DFT results

formula; symmetry; theory; result
TlAgLaCl5; C2/c; r2SCAN+rVV10; "unit-cell volume (Z = 4) 956.2 Å³; volume per atom 29.88 Å³"
YMgRh2Si2; P-3m1; r²SCAN; "unit-cell volume 100.7 Å³; number of formula units Z 1"
Ta2NbC3; P4/nmm; PET-OMat-S (machine-learned potential); unit-cell volume (12 atoms) 135.5 Å³
Sc3Pb2N2; R-3m; r²SCAN; "unit-cell volume (hexagonal axes) 392.3 Å³; number of atoms in the cell 21"
NbFeOsAl; F-43m; r2SCANh; "unit-cell volume 221.6 Å³; number of formula units Z 4"
Mo2NbIr; P42/mmc; SevenNet-l3i5 (machine-learned potential); "unit-cell volume (Z = 2) 129.5 Å³; volume per atom 16.19 Å³"
SrAu3; R-3m; r²SCAN; unit-cell volume (hexagonal axes, 12 atoms) 289.7 Å³
PrPt2; Fd-3m; revTPSS; unit-cell volume (24 atoms) 461.5 Å³
ordered Mg0.75Zn0.25O; Cmmm; AM05; unit-cell volume (16 atoms) 153.5 Å³
BaNi2Hf2O8; R-3; PBE+U; unit-cell volume (hexagonal axes, Z = 3) 592.4 Å³
Mg2Hg3SSe4; R3m; LDA; unit-cell volume (hexagonal axes, 30 atoms) 807.6 Å³
Ba3SiSe; P3m1; r²SCAN; "unit-cell volume 196.2 Å³; number of atoms in the cell 5"
wurtzite zinc telluride; P63mc; GGA-PBEsol; unit-cell volume (Z = 2) 111.8 Å³
ordered Cs0.5K0.5Au; Pmmn; r2SCAN+rVV10; "unit-cell volume 276.4 Å³; number of atoms in the cell 8"
Al2Se5; I4/m; SCAN+rVV10; "unit-cell volume 341.4 Å³; number of atoms in the cell 14; volume per atom 24.39 Å³"
V2TaNbO8; Immm; SevenNet-0 (machine-learned potential); unit-cell volume (24 atoms) 279.7 Å³